Simulation summary

With r2SCAN shifted to the HSE06 gap, we obtain for monoclinic BiRuSe (P21/c) a refractive index extrapolated to infinite wavelength of 4.67, an electronic dielectric constant of 21.8, a n(589 nm) of 5.05, a Δn(λ → ∞) of 0.369, a 589 nm birefringence of 0.845 and a photon energy hν at the 1 per micron onset of direct absorption of 1.04 eV.
With r2SCAN shifted to the HSE06 gap, we obtain for monoclinic Rb2CaCd2O4 (C2/m) a refractive index extrapolated to infinite wavelength of 1.88, an electronic dielectric constant of 3.52, a n(589 nm) of 1.96, a Δn(λ → ∞) of 0.203, a 589 nm birefringence of 0.237 and a photon energy hν at the 1 per micron onset of direct absorption of 2.68 eV.
Calculations on tetragonal CaAg2GeS4 (I-42m) with r2SCAN shifted to the HSE06 gap yield a refractive index extrapolated to infinite wavelength of 2.48, an electronic dielectric constant of 6.14, a n(589 nm) of 2.66, a Δn(λ → ∞) of 0.206, a 589 nm birefringence of 0.283 and a photon energy hν at the 1 per micron onset of direct absorption of 2.60 eV.
With r2SCAN shifted to the HSE06 gap, we obtain for tetragonal Fr3Pb2F7 (I4/mmm) a refractive index extrapolated to infinite wavelength of 1.69, an electronic dielectric constant of 2.85, a n(589 nm) of 1.72, a Δn(λ → ∞) of 0.004, a 589 nm birefringence of 0.007 and an Abbe value of 30.
Calculations on orthorhombic MgFeSiO4 (Pnma) with r2SCAN+U shifted to the HSE06 gap yield a refractive index extrapolated to infinite wavelength of 1.74, an electronic dielectric constant of 3.01, a n(589 nm) of 1.76, a Δn(λ → ∞) of 0.015, a 589 nm birefringence of 0.015 and an Abbe value of 51.
Calculations on BeP2N4 (R-3) with r2SCAN shifted to the HSE06 gap yield a refractive index extrapolated to infinite wavelength of 2.01, an electronic dielectric constant of 4.04, a n(589 nm) of 2.04, a Δn(λ → ∞) of 0.014, a 589 nm birefringence of 0.014 and an Abbe value of 54.
With r2SCAN+rVV10 shifted to the HSE06 gap, we obtain for hexagonal Tl3OAt (P63/mmc) a refractive index extrapolated to infinite wavelength of 2.92, an electronic dielectric constant of 8.53, a n(589 nm) of 3.56, a Δn(λ → ∞) of 0.261, a 589 nm birefringence of 0.407 and a photon energy hν at the 1 per micron onset of direct absorption of 1.62 eV.
With r2SCAN+rVV10 shifted to the HSE06 gap, we obtain for orthorhombic Rb2AgH3 (Fmmm) a refractive index extrapolated to infinite wavelength of 1.71, an electronic dielectric constant of 2.92, a n(589 nm) of 1.79, a Δn(λ → ∞) of 0.032, a 589 nm birefringence of 0.045 and a photon energy hν at the 1 per micron onset of direct absorption of 3.05 eV.
Calculations on monoclinic Li3Tb2YSe6 (C2/m) with r2SCAN shifted to the HSE06 gap yield a refractive index extrapolated to infinite wavelength of 2.47, an electronic dielectric constant of 6.08, a n(589 nm) of 2.64, a Δn(λ → ∞) of 0.105, a 589 nm birefringence of 0.143 and a photon energy hν at the 1 per micron onset of direct absorption of 3.47 eV.
With r2SCAN shifted to the HSE06 gap, we obtain for K2InGaF6 (R-3) a refractive index extrapolated to infinite wavelength of 1.60, an electronic dielectric constant of 2.57, a n(589 nm) of 1.64, a Δn(λ → ∞) of 0.016, a 589 nm birefringence of 0.026 and an Abbe value of 23.
Calculations on orthorhombic MgAlF5 (Immm) with r2SCAN shifted to the HSE06 gap yield a refractive index extrapolated to infinite wavelength of 1.36, an electronic dielectric constant of 1.85, a n(589 nm) of 1.36, a Δn(λ → ∞) of 0.012, a 589 nm birefringence of 0.012 and an Abbe value of 140.
Calculations on Ba2ScMoO6 (I4/mmm) with r2SCAN+U shifted to the HSE06 gap yield a refractive index extrapolated to infinite wavelength of 2.26, an electronic dielectric constant of 5.11, a n(589 nm) of 2.38, a Δn(λ → ∞) of 0.060, a 589 nm birefringence of 0.054 and a photon energy hν at the 1 per micron onset of direct absorption of 2.74 eV.
With r2SCAN+U shifted to the HSE06 gap, we obtain for tetragonal Rb2TlMn2F7 (I4/mmm) a refractive index extrapolated to infinite wavelength of 1.59, an electronic dielectric constant of 2.52, a n(589 nm) of 1.61, a Δn(λ → ∞) of 0.004, a 589 nm birefringence of 0.005 and an Abbe value of 50.
Calculations on monoclinic Y2AgNpO8 (C2/m) with r2SCAN shifted to the HSE06 gap yield a refractive index extrapolated to infinite wavelength of 2.24, an electronic dielectric constant of 5.02, a n(589 nm) of 2.39, a Δn(λ → ∞) of 0.390, a 589 nm birefringence of 0.502 and a photon energy hν at the 1 per micron onset of direct absorption of 2.75 eV.
Calculations on triclinic C20H14Cl2N2 (P-1) with r2SCAN+rVV10 shifted to the HSE06 gap yield a refractive index extrapolated to infinite wavelength of 1.83, an electronic dielectric constant of 3.34, a n(589 nm) of 1.88, a Δn(λ → ∞) of 0.154, a 589 nm birefringence of 0.179 and an Abbe value of 20.
Calculations on orthorhombic Ag3VSe2S2 (Cmm2) with r2SCAN+rVV10 shifted to the HSE06 gap yield a refractive index extrapolated to infinite wavelength of 2.53, an electronic dielectric constant of 6.38, a n(589 nm) of 3.17, a Δn(λ → ∞) of 0.013, a 589 nm birefringence of 0.020 and a photon energy hν at the 1 per micron onset of direct absorption of 2.05 eV.